Simulation summary

y-YDS, valence-band holes by HSE06 + SOC -> Seebeck coefficient S at T = 300 K and doping concentration 1e+18 cm⁻³ 635 μV K⁻¹, Seebeck coefficient S at T = 300 K and doping concentration 1e+19 cm⁻³ 438 μV K⁻¹, Seebeck coefficient S at T = 300 K and doping concentration 1e+20 cm⁻³ 250 μV K⁻¹, Seebeck coefficient S at T = 300 K and doping concentration 1e+21 cm⁻³ 109 μV K⁻¹
trigonal CeNiPuO6 in P-31c, #163 by HSE06 -> maximum absolute site-projected moment within Pu spheres 2.15 μ_B, maximum absolute site-projected moment within Ni spheres 1.68 μ_B
hexagonal YFe3Si2 in P6/mmm, #191 by r2SCAN -> ρλ along the worst axis 53.1 ×10⁻¹⁶ Ω m²
hexagonal NaLiO2 in P63/mmc, #194, (11-20) facet, slab thickness = 8.2 Å by PBEsol -> surface energy per unit area 0.76 J/m^2
monoclinic KCu3P3O8F6 in C2/c, #15 by r2SCAN -> elastic constant C11 76.4 GPa, elastic constant C12 26.1 GPa, elastic constant C13 30.4 GPa, elastic constant C22 36.7 GPa, elastic constant C23 18.8 GPa, elastic constant C33 61.7 GPa
ZnAs2 in P21/c by r2SCAN + SOC (remark: The undoped crystal's own electrons and holes change the coefficient by 10 μV/K or more up to 10¹⁸ per cm³ at 600 K and up to 10¹⁹ at 900 K, and the second set's often at heavier doping and lower temperature too. Those values hang on the gap, and on giving electrons and holes the same relaxation time. r2SCAN usually makes a gap too narrow. HSE06 gives these bands a gap of 0.91 eV) -> electrical conductivity per relaxation time σ/τ of the undoped material at 300 K 8.4e-05 ×10¹⁸ per Ω m s, electrical conductivity per relaxation time σ/τ of the undoped material at 600 K 0.031 ×10¹⁸ per Ω m s, electrical conductivity per relaxation time σ/τ of the undoped material at 900 K 0.29 ×10¹⁸ per Ω m s
rhombohedral In3Ga3Sn in R-3, #148 by r2SCAN -> real dielectric function ε1(633 nm) -43, ε″(633 nm) 26
NaLaW2O8 in I-4 by r2SCAN -> absolute value of eQV_zz/h at the lanthanum nucleus 37.7 MHz, La NQR frequency ν_NQR (highest line) 8.09 MHz
triclinic C10H14CoN4O8 in P-1, #2 by r2SCAN+rVV10 -> hole eff. mass (11° from [1−10]) 24 m0
MnPdP in P-62m, spins up-up-down by r2SCAN -> total magnetic moment per atom 0.40 μB per atom
rhombohedral CaMgBiBr in R-3m, #166, fixed CaMgBiI cell by LAK -> computed energy gap 1.52 eV
rock-salt sodium fluoride in Fm-3m, #225 by SCAN -> second-order elastic constant C11 132 GPa, second-order elastic constant C12 23.4 GPa, second-order elastic constant C13 23.4 GPa [expt.: C11 = 97.1 GPa (villiaumite, single crystal, 298 K), C12 = 23.8 GPa (cubic, single crystal)]
monoclinic Mo2SiGe in P2/m, #10 by HSE06 -> heat of formation 0.13 eV per atom
Ti2AlO in P63/mmc by r2SCAN+D3(BJ) -> heat of formation -1.64 eV per atom
zinc-blende beryllium sulphide in F-43m, #216, +2% (110) biaxial strain by HSE06 -> wavenumber of the lowest-lying optical phonon at the Brillouin zone centre (negative if imaginary) 538.0 cm-1
monoclinic Y5O4(SeO3)2Cl3 in C2/m, #12 by r2SCAN -> heat of formation -2.84 eV per atom
trigonal phosphoryl trifluoride in P-3m1, #164 by r2SCAN+rVV10 -> energy above the convex hull 0.0 meV/atom, E_coh 4.48 eV per atom, density ρ 2.48 g/cm^3 [expt.: POF3 (phase not stated): density = 1.7 g/cm³ (at the melting point)]
MoGeSb in P4/nmm, (101) surface by PBEsol -> vacuum work function 4.66 eV
Mg7Tl5 in C2/m by r2SCAN+rVV10 -> density ρ 6.95 g/cm^3, ΔE vs. competing phases 41 meV/atom, E_coh 2.05 eV per atom, D(EF) 0.37 per eV per atom
monoclinic ZrNi3Zn9 in C2/m, #12 by r2SCAN -> L* (CIELAB colour) 78, redness (a*) 2, b* coordinate in CIELAB colour space 2, CIELAB chroma 3
tetragonal NaCuO in I4/mmm, #139 by r2SCAN -> computed smallest valence-to-conduction band separation at the same k-point 1.73 eV
monoclinic ScPdAu4 in C2/m, #12 by r2SCAN -> mean atoms-in-molecules (AIM) basin volume for Sc 10.1 Å3, mean atoms-in-molecules (AIM) basin volume for Pd 16.7 Å3, mean atoms-in-molecules (AIM) basin volume for Au 19.2 Å3
rhombohedral Ta5BN2 in R-3m, #166 by r2SCAN -> bulk modulus B0 288 GPa
tetragonal Tl2MnSnTe4 in I-42m, #121 by r2SCAN+rVV10 -> average Tl Bader charge 0.49 e, average Mn Bader charge 0.96 e, average Sn Bader charge 0.78 e, average Te Bader charge -0.68 e
tetragonal Zn2SnSe4 in I-42m, #121, (100) facet, top layer 2 Se, then Zn2Sn by r2SCAN+rVV10 -> energy of occupied surface states above the valence band maximum 0.21 eV, directionally averaged tensile surface stress 0.0 N/m
YbPb3 in Pm-3m by r2SCAN -> 6p orbital population per Pb atom (occupied states) 2.3, occupied Pb 6p band centre relative to EF -2.68 eV
tetragonal Cs2N3Br in P4/mbm, #127 by PBEsol -> cell volume per atom 26.7 A^3/atom
monoclinic Ta2Te3 in P21/m, #11 by PET-OMat-S (machine-learned potential) (remark: doubtful: it relaxed to a cell whose proportions differ from the given one's by over 8%) -> Debye temperature derived from elastic moduli 127.9 K
monoclinic K2CeAcSe4 in P2/m, #10 by r2SCAN+rVV10 -> energy above the convex hull 6 meV/atom, E_coh 4.66 eV per atom, density ρ 4.85 g/cm^3, E_form (SOC) -2.054 eV per atom
orthorhombic CuCdPtO4 in Imma, #74 by r2SCAN+U -> absolute local spin moment on Cu including SOC 0.68 μ_B
rhombohedral Y2InO in R-3m, #166 by r2SCAN -> electron-phonon resistivity at 300 K 35.3 micro-ohm cm
triclinic Cu16Zn7MnSn8Se24S8 in P1, #1 by r2SCAN -> bulk modulus B0 67 GPa